First-principles data

Crystal & Space group & Case & Functional & Remark & Result \\
\hline
Ba$_3$SiO$_5$ & I4/mcm, no. 140 & carbon substitutional on oxygen, Wyckoff position 16l (0.13, 0.63, 0.34) & r²SCAN with HSE06 band edges & - & zero phonon line (electron capture at charge 0) 2.65 eV; relaxation energy (electron capture at charge 0) 0.87 eV; mean phonon energy (electron capture at charge 0) 61 meV; lower bound on the Huang Rhys factor (electron capture at charge 0) 14.1; classical barrier to nonradiative capture (electron capture at charge 0) 0.91 eV; emission peak if radiative (electron capture at charge 0) 1.78 eV \\
CsNaTiO3 & Cmcm & Al on Ti's site & r²SCAN with HSE06 band edges & - & zero phonon line (electron capture at charge 0) 3.51 eV; relaxation energy (electron capture at charge 0) 0.78 eV; mean phonon energy (electron capture at charge 0) 58 meV; lower bound on the Huang Rhys factor (electron capture at charge 0) 13.5; classical barrier to nonradiative capture (electron capture at charge 0) 2.36 eV; emission peak if radiative (electron capture at charge 0) 2.72 eV \\
Zn$_2$SiO$_4$-III & Pnma, no. 62 & europium substitutional on zinc & r²SCAN with HSE06 band edges & - & zero phonon line (hole capture at charge 0) 2.89 eV; relaxation energy (hole capture at charge 0) 0.65 eV; mean phonon energy (hole capture at charge 0) 65 meV; lower bound on the Huang Rhys factor (hole capture at charge 0) 9.9; classical barrier to nonradiative capture (hole capture at charge 0) 1.93 eV; emission peak if radiative (hole capture at charge 0) 2.24 eV \\
15R-ZnS & - & iron substitutional on zinc, at (0, 0, 0.27), Wyckoff 3a & r²SCAN with HSE06 band edges & - & zero phonon line (electron capture at charge +1) 2.36 eV; relaxation energy (electron capture at charge +1) 0.27 eV; mean phonon energy (electron capture at charge +1) 33 meV; lower bound on the Huang Rhys factor (electron capture at charge +1) 8.3; classical barrier to nonradiative capture (electron capture at charge +1) 3.99 eV; emission peak if radiative (electron capture at charge +1) 2.08 eV \\
CdSe & P6$_3$mc, no. 186 & interstitial selenium & r²SCAN+rVV10 with HSE06 band edges & - & zero phonon line (electron capture at charge +1) 1.20 eV; relaxation energy (electron capture at charge +1) 0.28 eV; mean phonon energy (electron capture at charge +1) 20 meV; lower bound on the Huang Rhys factor (electron capture at charge +1) 14.0; classical barrier to nonradiative capture (electron capture at charge +1) 0.76 eV; emission peak if radiative (electron capture at charge +1) 0.92 eV \\
Ca$_6$GaN$_5$ & P6$_3$/mcm, no. 193 & calcium vacancy defect & r²SCAN with HSE06 band edges & further charges may be stable & zero phonon line (electron capture at charge +3) 1.03 eV; relaxation energy (electron capture at charge +3) 0.55 eV; mean phonon energy (electron capture at charge +3) 49 meV; lower bound on the Huang Rhys factor (electron capture at charge +3) 11.2; classical barrier to nonradiative capture (electron capture at charge +3) 0.10 eV; emission peak if radiative (electron capture at charge +3) 0.47 eV \\
Cd$_4$Te$_3$Se & Pmm2, no. 25 & selenium vacancy defect & r²SCAN+rVV10 with HSE06 band edges & further charges may be stable & zero phonon line (hole capture at charge +1) 1.12 eV; classical barrier to nonradiative capture (hole capture at charge +1) 0.00 eV \\
MgSnSb$_2$ & I$\bar{4}$2d, no. 122 & tin vacancy defect & r²SCAN+rVV10 with HSE06 band edges & further charges may be stable & zero phonon line (hole capture at charge -2) 0.86 eV; relaxation energy (hole capture at charge -2) 0.50 eV; mean phonon energy (hole capture at charge -2) 4 meV; lower bound on the Huang Rhys factor (hole capture at charge -2) 122.6; classical barrier to nonradiative capture (hole capture at charge -2) 0.06 eV \\